Computed values

Crystal & Symmetry & Case & Method & Frequency of the lowest Γ-point optical mode (negative values denote imaginary frequencies) [cm-1] \\
\hline
chalcopyrite cadmium tin arsenide & - & +1.6% (110) biaxial strain, out-of-plane dimension fixed & MACE-MPA-0+D3(BJ) (machine-learned potential) & 29.74 \\
AlLaSeS & No. 6 & +0.8% (001) biaxial strain & HISS & 124.3 \\